1. Fe3NiY6 [Cm, no. 8]: DFT (r2SCAN) modulus of rigidity (G) 23 GPa, Young's modulus 60 GPa
2. FePt2Zn [Pmmm, no. 47]: DFT (r2SCAN) modulus of rigidity (G) 84.3 GPa, Young's modulus 223 GPa, Poisson's ratio ν 0.32, crystallographic density D_x 15.1 g/cm^3, modulus of hydrostatic compression 208 GPa, universal anisotropy 0.48
3. In2MnS2Se2 [R3m, no. 160]: r2SCAN+rVV10 modulus of rigidity (G) 14.3 GPa, Young's modulus 39.3 GPa, Poisson's ratio ν 0.37, crystallographic density D_x 4.90 g/cm^3, modulus of hydrostatic compression 48.7 GPa, universal anisotropy 0.97
4. IrSe2Zr6 [P-62m, no. 189]: DFT (r2SCAN) modulus of rigidity (G) 65.3 GPa, Young's modulus 168 GPa, Poisson's ratio ν 0.29, crystallographic density D_x 8.26 g/cm^3, modulus of hydrostatic compression 131 GPa, universal anisotropy 0.08
5. AsSeSn2 [R-3m, no. 166]: r2SCAN+rVV10 modulus of rigidity (G) 21.0 GPa, Young's modulus 56.8 GPa, Poisson's ratio ν 0.35, crystallographic density D_x 6.54 g/cm^3, modulus of hydrostatic compression 65.0 GPa, universal anisotropy 0.35
6. Ca3RhSn [Fmmm, no. 69]: DFT (r2SCAN) modulus of rigidity (G) 20.2 GPa, Young's modulus 52.7 GPa, Poisson's ratio ν 0.30, crystallographic density D_x 4.29 g/cm^3, modulus of hydrostatic compression 44.0 GPa, universal anisotropy 1.2
7. tau-manganese aluminum [P4/mmm, no. 123]: DFT (r2SCAN) modulus of rigidity (G) 83 GPa, Young's modulus 193 GPa
8. Mg3O4Sc [Cmmm, no. 65]: DFT (r2SCAN) modulus of rigidity (G) 118 GPa, Young's modulus 283 GPa
9. Pd3Pt5 [P4/mmm, no. 123]: DFT (r2SCAN) modulus of rigidity (G) 62.6 GPa, Young's modulus 172 GPa, Poisson's ratio ν 0.38, crystallographic density D_x 17.7 g/cm^3, modulus of hydrostatic compression 232 GPa, universal anisotropy 0.58
10. K2MoO8PSm [Ibca, no. 73]: DFT (r2SCAN) modulus of rigidity (G) 23.4 GPa, Young's modulus 61.6 GPa, Poisson's ratio ν 0.32, crystallographic density D_x 3.76 g/cm^3, modulus of hydrostatic compression 55.1 GPa, universal anisotropy 2.4
11. In3Ir2RhY3 [P-62m, no. 189]: DFT (r2SCAN) modulus of rigidity (G) 37.9 GPa, Young's modulus 102 GPa, Poisson's ratio ν 0.35, crystallographic density D_x 9.59 g/cm^3, modulus of hydrostatic compression 115 GPa, universal anisotropy 0.36
12. Ga3Tb [Pm-3m, no. 221]: DFT (r2SCAN) modulus of rigidity (G) 41.1 GPa, Young's modulus 104 GPa
13. Ga7SnSr2 [P-4m2, no. 115]: DFT (r2SCAN) modulus of rigidity (G) 19.4 GPa, Young's modulus 52.0 GPa, Poisson's ratio ν 0.34, crystallographic density D_x 5.82 g/cm^3, modulus of hydrostatic compression 54.7 GPa, universal anisotropy 12
14. Ba2HfS2Se2 [I4/mmm, no. 139]: r2SCAN+rVV10 modulus of rigidity (G) 32.0 GPa, Young's modulus 81.4 GPa, Poisson's ratio ν 0.27, crystallographic density D_x 5.62 g/cm^3, modulus of hydrostatic compression 59.6 GPa, universal anisotropy 0.74
15. Zr3TaC2N2 [R-3m]: DFT (r2SCAN) modulus of rigidity (G) 184 GPa, Young's modulus 449 GPa
16. AgNbS3 [Cmcm, no. 63]: DFT (r2SCAN) modulus of rigidity (G) 36.2 GPa, Young's modulus 95.5 GPa, Poisson's ratio ν 0.32, crystallographic density D_x 5.28 g/cm^3, modulus of hydrostatic compression 83.7 GPa, universal anisotropy 4.1